First-principles data

Within r²SCAN, Sc3SbTe3 in Pmmm is found to have a unit-cell volume (7 atoms) of 201.1 Å³.
Within PBE+D4, Na in P6_3/mmc, hexagonal is found to have a unit-cell volume (2 atoms) of 74.52 Å³.
Al1 Ga1 La6 Tl4 in C2/m, monoclinic was studied in HSE, where its unit-cell volume equals 722.6 Å³ and its number of formula units Z equals 2.
ScCrO3 in Pnma was studied in r²SCAN, where its unit-cell volume (Z = 4) equals 198.6 Å³ and its volume per atom equals 9.930 Å³.